Calculated properties

- Fe₅Co₄Ni in P4/mmm: EAM (force field) conventional cell volume (10 atoms) 114.0 Å³, volume per atom 11.40 Å³
- InPd₆Te in P4/mmm: PET-OMat-S (machine-learned potential) conventional cell volume 133.6 Å³, number of atoms in the cell 8, volume per atom 16.71 Å³
- AlB₃As₄ in Imm2: DFT (LDA) conventional cell volume 308.7 Å³, number of atoms in the cell 16, volume per atom 19.30 Å³
- MnFe₂CoNi₂ in P2/m: DFT-PBE conventional cell volume (Z = 1) 70.14 Å³
- HfZrTiTe6 in P312: HSE06+D3(BJ) conventional cell volume 241.6 Å³, number of atoms in the cell 9, volume per atom 26.85 Å³
- Hf3Ru4Sn in Pmmm: DFT-r2SCAN conventional cell volume (Z = 1) 133.7 Å³
- LiAgBeAl₂S₅ in P2₁: r²SCANh conventional cell volume 763.6 Å³, number of atoms in the cell 40, volume per atom 19.09 Å³
- Sc6In2CN in Fm-3m: PET-OMAD-S (machine-learned potential) conventional cell volume 709.3 Å³, number of atoms in the cell 40
- SiS in C2/m: r²SCAN+rVV10 conventional cell volume (Z = 4) 189.4 Å³
- NaScS2 in R3m: DFT-PBEsol conventional cell volume (hexagonal axes) 239.5 Å³, number of formula units Z 3
- HfSnTe₄ in P-3m1: rev-vdW-DF2 conventional cell volume (Z = 2) 371.2 Å³
- SnGe₂O₅ in P-3: r²SCAN+rVV10 conventional cell volume (48 atoms) 603.8 Å³
- Hf₈C₅ in R-3m: SCAN conventional cell volume (hexagonal axes) 582.3 Å³, number of atoms in the cell 39
- MnCoRuP in P4/nmm: DFT-r2SCAN conventional cell volume 94.56 Å³, number of atoms in the cell 8
- La2RhAu3Sn4 in P-4m2: DFT-r2SCAN conventional cell volume 238.8 Å³, number of formula units Z 1
- HfTaRh6 in P4/mmm: BLYP conventional cell volume (Z = 1) 125.9 Å³
- Cu₂SiTe₃ in Imm2: DFT-PBEsol conventional cell volume (12 atoms) 304.8 Å³, volume per atom 25.40 Å³
- Sn₂Te₃ in P-3m1: rVV10 conventional cell volume (5 atoms) 167.3 Å³, volume per atom 33.46 Å³
- Bi₂NiO₆ in P4₂/mnm: DFT-r2SCAN conventional cell volume (Z = 2) 225.7 Å³, volume per atom 12.54 Å³
- SnSi2Ge3 in P3m1: DFT-PBE conventional cell volume 147.2 Å³, number of formula units Z 1, volume per atom 24.54 Å³
- ScInW₂O₈ in P-3m1: DFT-PBEsol conventional cell volume (Z = 1) 213.7 Å³
- BaBiBO₄ in C2/m: DFT-PBEsol conventional cell volume 423.2 Å³, number of atoms in the cell 28
- Ca₁₀LiIn in P-1: DFT-HSE06 conventional cell volume 472.8 Å³, number of formula units Z 1
- Cd₃ZnSe₂Te₂ in Cmm2: DFT-PBE conventional cell volume (16 atoms) 495.2 Å³